Calculated properties

At the DFT (r2SCAN) level, elpasolite Cs2NaLuCl6 shows a unit cell volume of 1212 Å³ and a number of formula units Z of 4.

At the r²SCAN+rVV10 level, Cs2HfO3 in #63 shows a unit cell volume of 601.4 Å³ and a number of atoms in the cell of 24.

According to rev-vdW-DF2, BaAuGe3 in #107 has a unit cell volume (Z = 2) of 237.5 Å³ and a volume per atom of 23.75 Å³.

According to DFT (PBE), tetragonal titanium(II) hydride has a unit cell volume (Z = 2) of 43.13 Å³ and a volume per atom of 7.188 Å³.

According to DFT (r2SCAN), Sc2CuGe2 in #12 has a unit cell volume (Z = 4) of 347.8 Å³.

According to DFT (r2SCAN), Cu4Sn11Te13 in #164 has a unit cell volume (Z = 1) of 823.8 Å³.

According to DFT (PBEsol), BaSrHf2O6 in Amm2 has a unit cell volume (20 atoms) of 279.7 Å³.

According to PET-MAD-S 1.6 (machine-learned potential), Hf2TiMoSi2 in #11 has a unit cell volume (12 atoms) of 201.4 Å³.

At the r²SCAN+rVV10 level, Pb2SnHf3O9 in #164 shows a unit cell volume (15 atoms) of 209.7 Å³ and a volume per atom of 13.98 Å³.

At the DFT (PBEsol) level, TaRu2Ag in #225 shows a unit cell volume of 241.3 Å³ and a number of atoms in the cell of 16.

At the MACE-MPA-0 (machine-learned potential) level, FeNiB2 in I-4m2 shows a unit cell volume of 124.4 Å³, a number of formula units Z of 4 and a volume per atom of 7.777 Å³.

At the rVV10 level, SnSb2S2Te2 in #160 shows a unit cell volume (hexagonal axes) of 619.8 Å³ and a number of formula units Z of 3.